Computed values

| compound | symmetry | observed | functional | remark | result |
|---|---|---|---|---|---|
| a-Ti$_{56}$Co$_{44}$ | - | - | DFT (r2SCAN) | a learned potential made the glass | mass per unit volume 6.367 g/cm3; mean coordination number 12.53; mean bond distance 2.706 Å; formation energy E$_{f}$ -0.138 eV atom⁻¹ |
| monoclinic iron(II) molybdate | P2/c | FeMoO4 (β (MnMoO4 type, monoclinic), C2/m): density = 4.368 g/cm³ (X-ray density) | r2SCAN+U | - | crystal density 5.36 g/cm3; decomposition energy (negative if stable) 10 meV/atom |
| orthorhombic InNZr$_{3}$ | Cmcm | - | DFT (r2SCAN) | - | crystal density 7.21 g/cm3; decomposition energy (negative if stable) -52 meV/atom; cohesive energy per atom 5.91 eV atom⁻¹; DOS at E$_{F}$ 0.48 per eV per atom |
| monoclinic AsCLa$_{4}$ | C2/c | - | DFT (r2SCAN) | - | crystal density 6.08 g/cm3 |
| monoclinic Ag$_{4}$GeTe$_{4}$ | P2$_{1}$/c | - | DFT (r2SCAN) | - | crystal density 6.34 g/cm3; decomposition energy (negative if stable) 15 meV/atom; cohesive energy per atom 2.80 eV atom⁻¹ |
| Ti2WCu | P4/mmm | - | DFT (r2SCAN) | - | crystal density 9.390 g/cm3; average nearest-neighbour interatomic distance 2.697 Å; lattice parameter a 3.175 Å; unit-cell edge length c 6.018 Å; average nearest-neighbor distance at the 14-coordinate Cu site 2.888 Å |
| monoclinic LiO$_{8}$ | P2/m | - | r2SCAN+rVV10 | - | crystal density 2.14 g/cm3 |
| melt-quenched amorphous HfO$_{2}$-Lu$_{2}$O$_{3}$ (28.2 mol% Lu$_{2}$O$_{3}$, balance HfO$_{2}$) | - | - | r2SCAN+rVV10 | a learned potential made the glass | mass per unit volume 9.491 g/cm3; Young modulus 151.666 GPa; ⟨CN_cation⟩ 6.266; mean bond distance 2.165 Å; formation energy E$_{f}$ -3.766 eV atom⁻¹ |